DFT results

Calculations on ZnRhPuO$_{6}$ in P$\bar{3}$1c, no. 163 with r2SCAN yield a unit cell volume (Z = 2) of 207.7 Å³.

Calculations on Nb$_{2}$MnB$_{6}$ in P6/mmm, no. 191 with r2SCAN yield a unit cell volume of 79.02 Å³ and a number of formula units Z of 1.

With MACE-MPA-0 (machine-learned potential), we obtain for KYbO2 in R-3m a unit cell volume (hexagonal axes, 12 atoms) of 196.9 Å³.

With PET-OMAD-S (machine-learned potential), we obtain for Ta$_{5}$Ti$_{3}$ in P4/mmm, no. 123 a unit cell volume of 136.9 Å³, a number of atoms in the cell of 8 and a volume per atom of 17.11 Å³.